L12 ZrPt₃ by DFT-r2SCAN -> nearest-neighbour Zr–Pt distance 2.84 angstrom
VNi4Al5 (P4/mmm) by DFT-r2SCAN -> nearest-neighbour Ni–Al distance 2.47 angstrom, nearest-neighbour V–Al distance 2.76 angstrom
orthorhombic Sc₄RhGe₈ (Pmm2) by DFT-r2SCAN -> nearest-neighbour Rh–Ge distance 2.37 angstrom, shortest Ge–Ge bond length 2.52 angstrom, nearest-neighbour Sc–Ge distance 2.79 angstrom
Ba3Y2O5F2 (I4/mmm) by DFT-r2SCAN -> nearest-neighbour Y–O distance 2.15 angstrom, nearest-neighbour Y–F distance 2.46 angstrom, nearest-neighbour Ba–F distance 2.66 angstrom, nearest-neighbour Ba–O distance 2.69 angstrom